First-principles data

* InSbSe in Pm, S incorporated on the Se sublattice, Wyckoff 1a (0.6, 0, 0.86), at the chemical potential limit that most favors the defect: r2SCAN+rVV10 with HSE06 band edges formation energy with Fermi level in mid gap 0.06 eV